Mn2TaSe6 (C2/m, #12) was studied in r2SCAN+rVV10, where its unit cell volume equals 394.6 Å³ and its number of formula units Z equals 2.